Simulation summary

* MnCu4Si2S7 (C2): r2SCAN meta-GGA root-mean-square displacement of Cu along one axis at 298 K 0.122 angstrom, root-mean-square displacement of Mn along one axis at 298 K 0.114 angstrom, root-mean-square displacement of Si along one axis at 298 K 0.084 angstrom, root-mean-square displacement of S along one axis at 298 K 0.092 angstrom
* SrAu4Si2 (strontium gold silicide) (Cmmm): r2SCAN meta-GGA spectral width of the indefinite-permittivity range 0.00 eV, average interband dielectric loss factor ε″ over the 800–2500 nm band 19
* Ag2YSbSe4 (P2/m): r2SCAN meta-GGA single-crystal elastic constant C11 72.6 GPa, single-crystal elastic constant C12 44.4 GPa, single-crystal elastic constant C13 50.7 GPa, single-crystal elastic constant C22 111 GPa, single-crystal elastic constant C23 49.7 GPa, single-crystal elastic constant C33 99.2 GPa
* LiZn2SnO4 (I-42m): r2SCAN meta-GGA total magnetic moment per atom 0.00 Bohr magnetons per atom
* AsPO4 (P21/m), missing O atom, 4f position, fractional coordinates 0.2, 0.56, 0.23: DD-RSH-CAM (remark: further charges may be stable; By its imaginary polar vibration the perfect crystal would distort at 0 K, and these numbers are for the undistorted form) (+2/0) charge transition level above the VBM 4.28 eV, (+2/0) charge transition level below the CBM 3.51 eV
* Sc3S4 (scandium sulfide) (I4/mmm), (100) face: RPBE RPBE adsorption energy of CO -0.45 eV
* intermetallic WMo3 (Fm-3m): r2SCAN+DMFT at 600 K with a fixed double counting, paramagnetic Eg (DMFT, paramagnetic) 0.0 eV, DMFT mass enhancement 1.07, DMFT instantaneous local magnetic moment 1.728 μ_B, long-lived local magnetic moment (DMFT) 0.07 μ_B
* LaY3Se4 (lanthanum yttrium selenide) (P63/mmc): r2SCAN+rVV10 shortest Y–Se bond length 2.86 angstrom, shortest La–Se bond length 3.05 angstrom
* Mn6O11F (Amm2): r2SCAN+U total magnetic moment per atom 0.72 Bohr magnetons per atom
* Y2TaRu5B2 (yttrium tantalum ruthenium boride) (P4/mbm): r2SCAN meta-GGA main component Vzz of the EFG tensor at Y 11.0 ×10²¹ V/m², asymmetry parameter η of the Y EFG tensor 0.32, main component Vzz of the EFG tensor at Ta -11.9 ×10²¹ V/m², asymmetry parameter η of the Ta EFG tensor 0.00, unsigned quadrupole coupling constant (QCC) of Ta 911 MHz, highest NQR transition frequency for Ta 195 MHz
* rhombohedral nickel subsulfide (10-11) grown on orthorhombic strontium bismuth tantalate (100): r2SCAN+rVV10 minimum atom–atom distance between film and substrate 1.97 angstrom, interface dipole potential 2.31 eV
* BiAuOSe (P4/nmm): DFT-LDA minimum optical phonon frequency ω_min at the Γ point (imaginary modes negative) -75.54 cm⁻¹
* SrPt2As2 (strontium platinum arsenide) (P21/c), (010) face, 8.9 Å thick layer: r2SCAN meta-GGA (remark: doubtful: the cells may differ in a second way, such as a distortion that only some of them made, so their differences needn't come from the stated change) electron work function 3.91 eV
* Hg2Li2TeSe (C2/m): r2SCAN meta-GGA minimum optical phonon frequency ω_min at the Γ point (imaginary modes negative) 16.78 cm⁻¹
* GeO2 (P3121), Ti diffusing interstitially, α-quartz, charge state +2: r2SCAN meta-GGA (remark: At the highest saddle the closed shell isn't the lowest electronic state) 3D migration barrier 2.33 eV
* GeC (R3m): r2SCAN meta-GGA effective mass of electrons 0.37 m_e
* HgMg4S5 (mercury magnesium sulfide) (I-4m2): r2SCAN meta-GGA minimum optical phonon frequency ω_min at the Γ point (imaginary modes negative) 32.60 cm⁻¹, mean electronic dielectric constant ε∞ 4.423, polarization-averaged long-wavelength refractive index 2.103, Δn (ne − no) -0.051
* SrAu2S2 (strontium gold sulfide) (I41/amd): r2SCAN+rVV10 and r2SCAN electron Fröhlich coupling constant 1.58, electron-polaron binding energy Eb 26 meV, polaron effective mass m*p (electron) 0.61 m_e, αh 1.66, stabilisation energy of the hole polaron 29 meV, hole effective mass including the polaron correction 0.81 m_e
* intermetallic SrMgPt2Al2 (P-3m1): r2SCAN meta-GGA unscreened plasma frequency 5.71 eV, Fermi-surface rms average of vF 7.66 ×10⁵ m/s, ρ0 × λ 12.4 ×10⁻¹⁶ Ω m², lowest plasma frequency ωp 2.83 eV, maximum Drude plasma frequency 6.70 eV, product of resistivity and electron mean free path along the most favourable axis 9.35 ×10⁻¹⁶ Ω m²
* Ti3TaAl2C2 (titanium tantalum aluminum carbide) (P3m1), Hf substitutional on Ti (site 2 of 3), substitution level 1/12: HSE06 hybrid DFT energy of substitution 0.36 eV
* Rb5Te3 (rubidium telluride) (I4/m): r2SCAN+rVV10 hydrostatic pressure coefficient of the energy gap -66.9 meV/GPa, theoretical slope of Eg versus the natural logarithm of volume 1.08 eV, theoretical dE_g^dir/d ln V 0.80 eV, bulk modulus of elasticity 16.2 GPa
* chalcopyrite CuBSe2 (I-42d): r2SCAN meta-GGA elastic modulus C44 69.26 GPa, Γ-point frequency of the computational cell's topmost phonon branch 580.4 cm⁻¹, Poisson's ratio (Voigt–Reuss–Hill average) 0.266, longitudinal sound velocity vl (polycrystalline) 5.466 km/s, polycrystalline shear wave velocity 3.088 km/s, Debye temperature from elastic wave velocities 398.4 K
* Cs8Ga11Cl (cesium gallium chloride) (R-3c): r2SCAN meta-GGA effective mass of electrons 1.10 m_e
* berthierite (FeSb2S4): r2SCAN meta-GGA single-crystal elastic constant C11 51.2 GPa, single-crystal elastic constant C12 28.6 GPa, single-crystal elastic constant C13 16.2 GPa, single-crystal elastic constant C22 98.7 GPa, single-crystal elastic constant C23 22.8 GPa, single-crystal elastic constant C33 38.5 GPa
* Tl2MnF5 (thallium manganese fluoride) (P4/mmm): r2SCAN+U shifted to the HSE06 gap ordinary refractive index at 589 nm 1.72, c-axis refractive index at 589 nm 1.68
* Al4As2PSb (I-4), fixed Ga4As2PSb cell: DFT (PBEsol) minimum optical phonon frequency ω_min at the Γ point (imaginary modes negative) 85.63 cm⁻¹
* Rb2KTmF6 (rubidium potassium thulium fluoride) (C2/m): r2SCAN meta-GGA effective mass of electrons 0.54 m_e
* intermetallic Ta5Nb4Ir (P4/mmm): r2SCAN meta-GGA 5d orbital population per Ta atom (occupied states) 3.9, occupied Ta 5d band centre relative to EF -1.96 eV, 4d orbital population per Nb atom (occupied states) 4.3, occupied Nb 4d band centre relative to EF -1.76 eV, 5d orbital population per Ir atom (occupied states) 7.9, occupied Ir 5d band centre relative to EF -3.71 eV
* NaPu2F7 (sodium plutonium fluoride) (R-3m): HSE06 hybrid DFT theoretical Eg 3.83 eV
* intermetallic La2MnIr2 (Immm): r2SCAN meta-GGA normalized volume derivative of the magnetic moment, (V/M)(dM/dV) 0.52, bulk modulus of elasticity 97.3 GPa
* intermetallic Ba7Pd4Au (Cm): r2SCAN meta-GGA shortest Ba–Pd bond length 3.11 angstrom, shortest Ba–Au bond length 3.26 angstrom
* KV5Se8 (potassium vanadium selenide) (Cm): r2SCAN meta-GGA single-crystal elastic constant C46 10.5 GPa